DFT-r2SCAN run on NbNiGe [#62] finished: root mean square displacement (RMSD) of Ge along the crystallographic a axis at 298 K = 0.072 Å, RMS atomic displacement (Ge, b axis, 298 K) = 0.063 Å, square root of the c-axis mean-square displacement (MSD) of Ge at 298 K = 0.073 Å
HSE03+SOC run on HfCuNi3Zn [#160] finished: calculated band gap = 0.0 eV
r2SCAN+rVV10 run on ThCl4 [#88] finished: electric field gradient (EFG) Vzz at thorium nuclei = -4.67 ×10²¹ V/m², Th-site field-gradient asymmetry parameter = 0.00, abs(CQ) for Th = 351 MHz, highest nuclear quadrupole resonance frequency of thorium = 105 MHz, electric field gradient (EFG) Vzz at chlorine nuclei = 5.60 ×10²¹ V/m², Cl-site field-gradient asymmetry parameter = 0.97
DFT-HSE06 run on KNpGeBr6 [#163] finished: calculated Eg^dir = 3.76 eV
DFT-r2SCAN run on TiTa3Fe4 [#123] finished: magnetic moment on the titanium atom = -0.67 μ_B
DFT-r2SCAN run on MgHgSi2As4 [#82] finished: magnetic moment per atom = 0.0 μB per atom
DFT-r2SCAN run on W2MoAl4Ge2 [#5] finished: optical absorption per unit volume of a small spherical particle in water between 400 and 700 nm = 8.9 μm²/μm³, optical absorption per unit volume of a small spherical particle in water between 700 and 1350 nm = 4.4 μm²/μm³
DFT-r2SCAN run on AgCu2VSe4 [#111] finished: square root of the c-axis mean-square displacement (MSD) of Ag at 298 K = 0.110 Å, 298 K rms displacement ⟨u_⊥c²⟩^(1/2) of silver atoms = 0.167 Å, square root of the c-axis mean-square displacement (MSD) of Cu at 298 K = 0.143 Å, 298 K rms displacement ⟨u_⊥c²⟩^(1/2) of copper atoms = 0.118 Å, square root of the c-axis mean-square displacement (MSD) of V at 298 K = 0.100 Å, 298 K rms displacement ⟨u_⊥c²⟩^(1/2) of vanadium atoms = 0.091 Å
r2SCAN+U run on Ba4SrFeOs2O12 [#166] finished: D_calc = 7.31 g/cc, energy above the lowest-energy combination of other phases = 8 meV/atom, density of states at the Fermi level = 0.35 per eV per atom
r2SCAN+rVV10 run on monolayer GeS on As(0001) finished: unrelaxed interfacial cleavage energy = 0.329 J/m2, equilibrium interlayer distance deq = 3.10 Å, contact work function = 4.43 eV, vacuum level with the sheet relative to that without it = 0.0157 eV
DFT-r2SCAN run on MgPtZn11 [#12] finished: volume per atom = 15 Å^3/atom
r2SCAN+rVV10 run on CoPt (100) (P4/mmm)/AlP (110) (F-43m) finished: shortest interfacial contact distance = 2.27 Å, interface dipole (ID) = -0.280 eV
r2SCAN+rVV10 run on Fm-3m Cu(100) on I4/mcm CuAl2(110) finished: ideal work of separation (W_sep) = 3.08 J/m2, shortest interfacial contact distance = 2.38 Å, contact potential difference Φ(Cu) − Φ(CuAl2) = 0.144 eV
DFT-PBEsol run on TaAlW6 [#123] finished: softest optical mode frequency at q = 0 (negative if unstable) = 104.2 1/cm, 300 K lattice-scattering resistivity in the basal plane = 24.70 micro-ohm cm, c-axis resistivity due to electron-phonon scattering at room temperature = 22.65 micro-ohm cm, e-ph coupling constant = 0.563, electronic mean free path ℓ at room temperature = 4.893 nm
r2SCAN+rVV10 run on Rb2DyHoTe4 [#10] finished: electron effective mass along b = 0.41 mₑ, me* (2° from [100]) = 0.42 mₑ, effective mass of electrons at an angle of 2° to the normal of the ab plane = 0.71 mₑ
r2SCAN+U run on FeSnWO6 [C2/c] finished: energy offset ΔE to the next same-spin valence band = 0.00 eV